Calculated properties

| formula | symmetry | functional | remark | B/G ratio | speed of longitudinal sound waves [km/s] | shear-wave speed c$_s$ [km/s] | Debye-averaged speed of sound [km/s] | Debye temperature θ$_D$ [K] | minimum lattice contribution to the thermal conductivity [W m⁻¹ K⁻¹] |
|---|---|---|---|---|---|---|---|---|---|
| Sc4PS3 | Cmmm | r2SCAN | metallic, and in good metals electrons carry most of the heat | 1.60 | 7.28 | 4.25 | 4.71 | 535 | 1.3 |
| Zr$_2$Ti$_2$Co | C2/m, No. 12 | r2SCAN | metallic, and in good metals electrons carry most of the heat | 3.04 | 5.01 | 2.40 | 2.70 | 305 | 0.79 |
| ZrTiAsP | P63mc | r2SCAN | metallic, and in good metals electrons carry most of the heat | 1.56 | 6.63 | 3.90 | 4.33 | 493 | 1.2 |
| tetragonal B2Ir5Y2Zn | P4/mbm | r2SCAN | metallic, and in good metals electrons carry most of the heat | 2.72 | 4.68 | 2.32 | 2.61 | 320 | 0.88 |